Simulation summary

Formula & Symmetry & Theory & Phonon cut-off frequency ν$_{max}$ [cm-1] & Mean phonon frequency [cm-1] & Θ$_D$ from the first moment of the phonon DOS [K] & Widest phononic band gap [cm-1] & ZPVE [meV per atom] & Isochoric specific heat capacity (298 K) [kJ/(kg K)] \\
\hline
BaSiO$_3$ & C2/c & r²SCAN & 1119 & 418 & 802 & 168 & 77.7 & 0.414 \\